Calculated properties

r²SCAN+rVV10, harmonic gives Pa₃Ir₃Sb₄ (I4̄3d, No. 220) (element: Sb) a lowest zone-center optical phonon frequency from r2SCAN (imaginary modes shown as negative) of 70 cm⁻¹, an ω_max(Γ) (r2SCAN, no LO-TO splitting) of 197 cm⁻¹, a lowest r2SCAN vibrational frequency among modes that double the unit cell (negative for an imaginary mode) of 50 cm⁻¹, a most negative vibrational frequency with the r2SCAN meta-GGA (0 if all frequencies are real) of 0 cm⁻¹, a phonon cutoff frequency from r2SCAN of 197 cm⁻¹ and a centre of gravity of the r²SCAN vibrational density of states of 121 cm⁻¹.